Calculated properties

1. Ir₃V₂Mg in P4/mmm: r2SCAN spectral reflectance R(λ) at 450 nm 59 %, spectral reflectance R(λ) at 550 nm 59 %, spectral reflectance R(λ) at 633 nm 61 %, spectral reflectance R(λ) at 650 nm 61 %
2. Ti6GeN in R-3m: r2SCAN spectral reflectance R(λ) at 450 nm 54 %, spectral reflectance R(λ) at 550 nm 61 %, spectral reflectance R(λ) at 633 nm 56 %, spectral reflectance R(λ) at 650 nm 55 %